Calculated properties

Ag6InSn (P-6m2) by DFT (r2SCAN) (remark: metallic, and in good metals electrons carry most of the heat) => electron thermal conductivity ke at 300 K (WF law) 83 W m-1 K-1, bulk/shear modulus ratio 3.26, longitudinal sound velocity vL 3.59 km s⁻¹, sound velocity vT (shear mode) 1.68 km s⁻¹, average sound speed v_avg 1.89 km s⁻¹, Debye temp. 212 K, amorphous limit of the lattice thermal conductivity 0.55 W m-1 K-1
TlUH2Cl8 (P-1) by r²SCAN+rVV10 => convex hull distance ΔE_hull 13 meV per atom, cohesive energy 3.38 eV atom⁻¹, density ρ 3.64 g/cm3, heat of formation with spin-orbit effects included -1.417 eV atom⁻¹
Fe3GeMn2 (P6_3/mmc) by DFT (r2SCAN) (remark: the magnetic order is undecided) => magnetic moment 2.40 Bohr magnetons per atom
CuGa2HO4 (Pmn2_1) by hybrid DFT (HSE06) => calculated energy band gap 2.82 eV
LaRbSiTe4 (P2_1/m) by hybrid DFT (HSE06) => calculated minimum direct band gap 1.77 eV, bandgap calculated with spin–orbit coupling (SOC) 1.44 eV, calculated minimum direct band gap with spin-orbit coupling 1.60 eV
Al2BeP4Si (I-42m) by DFT (PBEsol) => direction-averaged hole mass mh (harmonic mean) 0.333 m_0, polycrystalline shear modulus in the Voigt-Reuss-Hill approximation 54.75 GPa, E_VRH 136.8 GPa, elastic constant C11 139.3 GPa, elastic constant C12 63.88 GPa
P2PtSi3 (P1), selenium atom occupying a phosphorus lattice site (Se_P), Wyckoff position 1a (0.44, 0.68, 0.33) by DD-RSH-CAM (remark: further charges may be stable) => trap level Et − Ev (+/0) 0.79 eV, trap depth Ec − Et (+/0) 0.01 eV
LaOSbZn (P4/nmm) by DFT (r2SCAN) => n-type DOS effective mass 0.31 m_0, effective density of states in the conduction band at 300 K 4.4e+18 cm^-3, energy distance from the lowest conduction band to the next 1.23 eV, hole mass 0.35 m_0, mdh* 1.7 m_0, NV (300 K) 5.8e+19 cm^-3
AsHoPd (Pnma) by DFT (r2SCAN) => electronic density of states at the Fermi level N(EF) 0.014 per eV per atom
BaN6Np2Sr3 (C2/m) by DFT (r2SCAN) => 5p orbital population per Ba atom (occupied states) 5.9, normalized first moment of the occupied Ba 5p projected density of states about the VBM -12.68 eV, 6d orbital population per Np atom (occupied states) 1.9, normalized first moment of the occupied Np 6d projected density of states about the VBM -2.92 eV, 5f orbital population per Np atom (occupied states) 3.8, normalized first moment of the occupied Np 5f projected density of states about the VBM -1.18 eV
B3K2O8Sb (P2_1/c), for T = 600 K by DFT (r2SCAN) => 50% quantile of the κL-weighted phonon frequency distribution for a 100 nm grain size 62 1/cm, 90% quantile of the κL-weighted phonon frequency distribution for a 100 nm grain size 429 1/cm
Tl2SrP2O6 (C2/m) by hybrid DFT (HSE06) => calculated energy band gap 4.55 eV
IrSi(101)/MgO(100) Schottky contact by r²SCAN+rVV10 with HSE06 band edges (remark: this method failed a lab check: a barrier's change between two metals on one substrate) => electron Schottky barrier 3.49 eV, hole Schottky barrier 3.21 eV
P42/nmc Nb4O5(201) on P42/mnm MgF2(110) by r²SCAN+rVV10 => shortest film–substrate distance 1.96 Å
AuBr4Cu (C2/c) by r²SCAN+rVV10 => avg. Bader charge (Cu) 0.65 e, avg. Bader charge (Au) 0.52 e, avg. Bader charge (Br) -0.29 e
Be2P4PbSn (I-4) by PET-OMAD-S (machine-learned potential) => bulk modulus B0 72 GPa
CrF5Sn (Immm) by r²SCAN+U shifted to the HSE06 gap => zero-frequency electronic refractive index 1.71, high-frequency relative permittivity 2.91, real part of the complex refractive index at 589 nm 1.75, long-wavelength birefringence 0.092, birefringence at 589 nm 0.110, Abbe number 22
Ag2HgSSnTe3 (Cm), for T = 300 K by r²SCAN+rVV10 => median MFP of heat-carrying phonons 20 nm, median vg (heat carriers) 1.3 km s⁻¹, thermal-conductivity-weighted median phonon lifetime 15 ps
BiAsO4 (P21/c), electrons by r²SCAN + spin-orbit coupling => S (300 K, doping 1e+18 cm⁻³) -570 μV/K, S (300 K, doping 1e+19 cm⁻³) -373 μV/K, S (300 K, doping 1e+20 cm⁻³) -190 μV/K, S (300 K, doping 1e+21 cm⁻³) -61 μV/K
barium yttrium oxide (Pnma) by r²SCANh => high-frequency relative permittivity 3.85, lowest optical phonon frequency at Γ 57 1/cm, highest phonon frequency at Γ with the non-analytical term correction 592 1/cm
Ba4InO (Cmcm) by r²SCAN+rVV10 => magnetization 0.056 T, spin polarization ratio at the Fermi level 66 %
FHfKS2 (P2_1/m), fluorine vacancy defect (v_F) by DD-RSH-CAM (remark: further charges may be stable) => trap level Et − Ev (+/0) 3.62 eV, trap depth Ec − Et (+/0) 0.08 eV
Br6Cs2RhTl (Fm-3m) by r²SCAN+rVV10 => normalized first moment of the occupied Rh 4d projected density of states about the VBM -1.64 eV, 4p orbital population per Br atom (occupied states) 5.4, normalized first moment of the occupied Br 4p projected density of states about the VBM -1.90 eV
AlPd2Y (P6_3/mmc) by DFT (r2SCAN) => critical temperature for superconductivity with Coulomb parameter μ* = 0.10 0.47 K, critical temperature for superconductivity with Coulomb parameter μ* = 0.16 0.00 K
BWO (Aea2), neutral oxygen vacancy defect (v_O), under oxygen-rich conditions by DFT (r2SCAN) => defect formation energy 3.85 eV
C12H14CaN4O8 (C2/c) by r²SCAN+rVV10 => conduction-band effective mass 28.00 m_0
Cu2ZnGeTe4(100) on BiCuS2(001) by r²SCAN+rVV10 with HSE06 band edges => band offset VBM(film) − VBM(substrate) 1.06 eV
GeNb3Si3W (Pm) by DFT (r2SCAN) => electronic density of states near the Fermi level (within about 0.2 eV) 0.474 states/eV per atom
tripod kagome Gd3Mg2O14Sb3 by DFT (r2SCAN) => formation energy from the elements -2.67 eV atom⁻¹
crystalline Ag3Nb on amorphous Al2O3 with 4.5 O/nm² between them by r²SCAN with HSE06 band edges (remark: a learned potential made the glass; doubtful) => hole Schottky barrier 3.475 eV
CaCo2B2 (I4/mmm) by DFT (r2SCAN) => formation energy from the elements -0.35 eV atom⁻¹
DyNa2S4Tm (P2/m) by DFT (r2SCAN) => n-type DOS effective mass 1.1 m_0, effective density of states in the conduction band at 300 K 3e+19 cm^-3, energy distance from the lowest conduction band to the next 0.02 eV, hole mass 0.96 m_0, mdh* 1.9 m_0, NV (300 K) 6.6e+19 cm^-3